crystal	symmetry	system	functional	remark	result
Ga2Ag2GeO6	C2/m	-	r²SCAN	-	energy above hull (E_hull) 53 meV/atom; cohesive energy 4.42 eV/atom; crystal density 6.26 g/cm3
Cu2TeSe6	P-31m	-	HSE06	-	bulk modulus B 76 GPa
BiAg3O3	I4_1	V_O, 8b site (0.04, 0.91, 0.66)	r²SCAN with HSE06 band edges	further charges may be stable	E(+2/+1) - E_VBM 1.02 eV; E_CBM - E(+2/+1) 1.60 eV; E(+1/0) - E_VBM 1.07 eV; E_CBM - E(+1/0) 1.55 eV; E(0/-2) - E_VBM 2.10 eV; E_CBM - E(0/-2) 0.52 eV
a-SiO2 with a Sn3Sc metal gate	-	-	r²SCAN with HSE06 band edges	a learned potential made the glass; doubtful	hole barrier height 5.294 eV
AuCoS2	R-3m	temperature: 300 K	r²SCAN	-	phonon frequency at which cumulative κ_lat reaches 50% of the total 100 cm⁻¹; phonon frequency at which cumulative κ_lat reaches 90% of the total 226 cm⁻¹
Ni8PtPd2CoB4	Cm	-	SevenNet-l3i5 (machine-learned potential)	-	V/N 10 A^3/atom
YSeO3Br	Pnma	-	r²SCAN	-	average electron effective mass 3.00 m_0
PtSnTaS6	Cm	-	rVV10	-	formation energy -0.7 eV/atom
Zr2HfGe	P4_2/n	-	r²SCAN	-	crystal density 8.65 g/cm3; decomposition energy (negative if stable) 46 meV/atom; cohesive energy 5.96 eV/atom; density of states at the Fermi energy 0.91 per eV per atom
RbPt(SO4)2	P-1	-	r²SCAN shifted to the HSE06 gap	-	calculated offset of the absorption onset above the band gap 0.09 eV; direct optical absorption onset E_onset at 10 μm⁻¹ 2.05 eV; ideal solar cell efficiency for a 0.5 μm thick absorber with direct absorption only 25.2 %
C4H4Li2O6	Cc	temperature: 300 K	r²SCAN+rVV10	-	ρc_v 2.14 MJ/(m³ K)
Sn2Ca2AsP	-	(110)-oriented film, thickness ≈ 12 Å	r²SCAN	-	N(E) within ~0.2 eV of EF 0.261 states/eV per atom
glassy Zr0.6Sr0.4O1.6	-	-	r²SCAN+rVV10	a learned potential made the glass; this method failed its lab check; its conductivities tend to be low	Allen-Feldman thermal conductivity at 600 K 0.896 W/(m K)
SnSr4Te5	I4/mmm	-	r²SCAN + SOC	The undoped crystal's own electrons and holes change the coefficient by 10 μV/K or more up to 10¹⁸ per cm³ at 900 K, and the second set's often at heavier doping and lower temperature too. Those values hang on the gap, and on giving electrons and holes the same relaxation time. r2SCAN usually makes a gap too narrow. HSE06 gives these bands a gap of 1.07 eV	thermopower S (undoped, T = 600 K) 28 μV/K; thermopower S (undoped, T = 900 K) -20 μV/K
Bi3LuO6	R-3	-	r²SCAN	-	crystal density 8.83 g/cm3; decomposition energy (negative if stable) 67 meV/atom; cohesive energy 4.68 eV/atom
BaBr3	P2_1/m	-	r²SCAN+rVV10	-	density of electronic states at εF 0.11 per eV per atom
IrSb2	P21/c	Se on Sb's site, site 4e at 0.16 0.64 0.32	r²SCAN with HSE06 band edges	further charges may be stable	spectral width of the emission at T = 300 K (h⁺ capture, initial q = -1) 0.22 eV
CuY4Te2Se	P2/m	-	r²SCAN+rVV10	-	mean imaginary dielectric constant ε₂ due to interband transitions at wavelengths of 800 to 2500 nm 21
CuAuPt4	P4/mmm	(110) surface, thickness t = 7.8 Å	r²SCAN	-	N(E) within ~0.2 eV of EF 1.048 states/eV per atom
BiSb3Te6	Cm	N_Te, 2a (0.77, 0, 0.59)	r²SCAN+rVV10 with HSE06 band edges	-	E(0/-1) - E_VBM 0.00 eV; E_CBM - E(0/-1) 0.52 eV
Ba2N	R-3m	-	r²SCAN	-	formation energy -0.6 eV/atom
V5Si4	P41212	-	r²SCAN	-	formation energy -0.5 eV/atom
MgCs2GeS4	Fddd	-	r²SCAN+rVV10 shifted to the HSE06 gap	-	refractive index extrapolated to infinite wavelength 1.93; high-frequency dielectric constant 3.73; n(589 nm) 1.99; optical anisotropy Δn in the long-wavelength limit 0.060; optical birefringence at 589 nm 0.065; νd 24
BiCs2OF5	I4mm	-	r²SCAN	-	static dielectric constant κ 6